KTl2MoF6 (Fm-3m) / r2SCAN+U / mean electron effective mass 0.53 m_e
P21/m ZrS3(001) on Fd-3m Ge(111) / r2SCAN+rVV10 / work of separation 0.836 J/m² / shortest distance across 2.30 Å / interface dipole 0.940 eV
Pd3Bi2As (Cmc21) / r2SCAN meta-GGA / width of hyperbolic range 0.00 eV / mean interband ε2 from 800 to 2500 nm 56
RbCu3SSe (P3m1) / PET-OMAD-S (machine-learned potential) / shear modulus (Hill average) 10.10 GPa / Young's modulus (Hill average) 25.34 GPa / elastic constant C11 42.32 GPa / elastic constant C12 14.07 GPa / elastic constant C13 11.98 GPa / elastic constant C33 15.56 GPa
K3MnCrO8 (R3m) / r2SCAN meta-GGA / vibrational free energy (50 K) 65 meV/atom / vibrational free energy (100 K) 62 meV/atom / vibrational free energy (200 K) 46 meV/atom / vibrational free energy (298 K) 23 meV/atom / vibrational free energy (600 K) -86 meV/atom / vibrational free energy (1000 K) -284 meV/atom
Tl2AgNbS4 (Fddd) / r2SCAN+rVV10 / formation energy -0.69 eV/atom
Si3N4 glass, substitutional Yb on the Si site (Yb_Si), mean over sites / HSE06 hybrid DFT (remark: this method missed its lab check in oxides; a learned potential made the glass; only 2 of 6 sites gave a value) / vertical level above valence band (charge -1 to 0) 0.09 eV / vertical level below conduction band (charge -1 to 0) 4.21 eV
Pd2Pt4In2B (I4/mmm) / r2SCAN meta-GGA / resistivity times mean free path along worst axis 22.4 ×10⁻¹⁶ Ω m²
AlGaN (56.25% Al)/AlN heterojunction (substrate: AlN(0001)) / HSE06 + spin-orbit coupling (remark: this method failed a lab check: barrier for holes) / hole barrier from the first layer into the second 0.361 eV
KTe2O6 (C2/m) / r2SCAN meta-GGA / density 4.94 g/cm³
ZrNiZn5 (P4/mmm) / r2SCAN, harmonic / lowest optical phonon at Γ (negative if imaginary) by r2SCAN 71 cm⁻¹ / highest phonon at Γ without the LO shift by r2SCAN 269 cm⁻¹ / lowest phonon among the waves that double the cell (negative if imaginary) by r2SCAN -94 cm⁻¹ / most imaginary phonon (negative, or 0 if there is none) by r2SCAN -94 cm⁻¹ / top of the phonon spectrum by r2SCAN 269 cm⁻¹
(10-10) Ba3Zn3(TeO6)(PO4)2 surface (P321), O-terminated, with Ba beneath, from the bulk band edges / HSE06 hybrid DFT / surface electron affinity 1.57 eV